{"formula": "K15Sc7Ir8O30", "sg": "C2/m", "xc": "DFT-HSE06", "unit cell volume (120 atoms) [Å³]": 1574}
{"formula": "K2InTiBr6", "sg": "P-1", "xc": "r²SCAN+U+rVV10", "unit cell volume (10 atoms) [Å³]": 332.5}
{"formula": "In2Te5", "sg": "I4/m", "xc": "LAK", "unit cell volume [Å³]": 549.3, "number of formula units Z": 2, "volume per atom [Å³]": 39.23}
{"formula": "Ti2AlN", "sg": "P63/mmc", "xc": "B3LYP", "unit cell volume (8 atoms) [Å³]": 105.5}
{"formula": "Ti4InGeN2", "sg": "P-6m2", "xc": "SOGGA11", "unit cell volume (Z = 1) [Å³]": 112.6, "volume per atom [Å³]": 14.07}
{"formula": "Lu3Ir7B2", "sg": "I4/mmm", "xc": "DFT-r2SCAN", "unit cell volume (24 atoms) [Å³]": 382.3}
{"formula": "Ba4BiTeSBr", "sg": "I-4m2", "xc": "MACE-MPA-0 (machine-learned potential)", "unit cell volume (Z = 2) [Å³]": 658.7}
{"formula": "Dy2CBr2", "sg": "R-3m", "xc": "optB86b-vdW", "unit cell volume (hexagonal axes, 15 atoms) [Å³]": 351.3}
{"formula": "CaPtSi", "sg": "P213", "xc": "DFT-PBEsol", "unit cell volume (12 atoms) [Å³]": 251.4}
{"formula": "Au3AgZn2", "sg": "P4/mmm", "xc": "DFT-PBEsol", "unit cell volume [Å³]": 94.88, "number of atoms in the cell": 6, "volume per atom [Å³]": 15.81}
{"formula": "Ga3N2Sb", "sg": "R3", "xc": "DFT-PBEsol", "unit cell volume (hexagonal axes) [Å³]": 630.0, "number of atoms in the cell": 36}
{"formula": "TiC", "sg": "P-6m2", "xc": "DFT-HSE06", "unit cell volume [Å³]": 21.18, "number of atoms in the cell": 2}
{"formula": "Li2WO3(TeO3)", "sg": "P21/c", "xc": "HSE06+D3", "unit cell volume [Å³]": 465.2, "number of atoms in the cell": 40}
{"formula": "CaMn2O8", "sg": "P-3m1", "xc": "rVV10", "unit cell volume (Z = 1) [Å³]": 159.8}
{"formula": "Ta2Nb3", "sg": "Fmmm", "xc": "DFT-r2SCAN", "unit cell volume [Å³]": 360.8, "number of atoms in the cell": 20, "volume per atom [Å³]": 18.04}
{"formula": "TaFe4Au", "sg": "F-43m", "xc": "EAM (force field)", "unit cell volume [Å³]": 315.1, "number of atoms in the cell": 24}
{"formula": "NaMo3S3", "sg": "P63/m", "xc": "DFT-r2SCAN", "unit cell volume [Å³]": 272.6, "number of formula units Z": 2}
{"formula": "HfTiNbGa", "sg": "P4mm", "xc": "DFT-r2SCAN", "unit cell volume (4 atoms) [Å³]": 71.49}
{"formula": "Al5GaAs4Sb2", "sg": "P1", "xc": "DFT-PBE", "unit cell volume [Å³]": 307.8, "number of atoms in the cell": 12}
{"formula": "BaLaV2O5", "sg": "P4/mmm", "xc": "MACE-MPA-0 (machine-learned potential)", "unit cell volume [Å³]": 128.5, "number of atoms in the cell": 9}
{"formula": "V5Zn2C3", "sg": "R-3m", "xc": "DFT-r2SCAN", "unit cell volume (hexagonal axes, Z = 3) [Å³]": 338.1, "volume per atom [Å³]": 11.27}
{"formula": "GaCl", "sg": "C2/m", "xc": "MACE-MPA-0+D3(BJ) (machine-learned potential)", "remark": "doubtful: it relaxed to a cell whose proportions differ from the given one's by over 8%", "unit cell volume (Z = 4) [Å³]": 230.6}
{"formula": "VSn2S2Se4", "sg": "P3m1", "xc": "rVV10", "unit cell volume [Å³]": 216.1, "number of formula units Z": 1}
{"formula": "Mg2SnSe4", "sg": "Fd-3m", "xc": "DFT-r2SCAN", "unit cell volume [Å³]": 1384, "number of formula units Z": 8, "volume per atom [Å³]": 24.72}